Simulation summary

| Crystal | Space group | Method | Remark | Result |
|---|---|---|---|---|
| TiFe3Bi3BaO12 | R3 | r2SCAN+U | - | magnetic moment 0.00 μB/formula unit |
| Fe2PtCo4Ni2 | C2/m | PBEsol | another spin order may be lower | magnetic moment per formula unit 13.43 μB |
| Al2CsI7 | I4_1md | PBE | - | magnetic moment 0.00 μB/formula unit |
| Ho5PbTe5 | C2/m | r2SCAN+rVV10 | 4f moments left out | magnetic moment 0.00 μB per formula unit |
| ReVS4 | P-3m1 | optB88-vdW | - | total spin moment 0.38 μB per formula unit |
| Y3O | R-3c | r2SCAN+rVV10 | - | magnetic moment per formula unit 0.00 μB |
| GeI2 | R-3m | rev-vdW-DF2 | - | magnetic moment 0.00 μB per formula unit |
| Fe3Bi3S8 | R-3m | HSE06 | another spin order may be lower | magnetic moment 13.00 μB per formula unit |
| NiRhBi6 | Pmc21 | r2SCAN | - | magnetic moment per formula unit 0.00 μB |
| Mn3NiMgO8 | R-3m | PBE+U | - | total magnetic moment 0.00 μB/formula unit |
| VCrO4 | Cmmm | r2SCAN | - | magnetic moment per formula unit 3.0 μB |
| Cu2Pb3SrO6 | C2 | r2SCAN | - | total spin moment 0.00 μB per formula unit |
| Ga5Hf6N10 | P3m1 | r2SCAN | - | net magnetic moment 0.00 μB per formula unit |
| NiAs-type CrSb | - | rSCAN | other calculations of this phase find no net moment | total spin moment per formula unit 3.00 μB |
| Ru3Ta | Pm-3m | r2SCAN | - | net magnetic moment per f.u. 0.00 μB |
| ZrGa2MgN4 | Pc | r2SCAN | - | magnetic moment 0.00 μB per formula unit |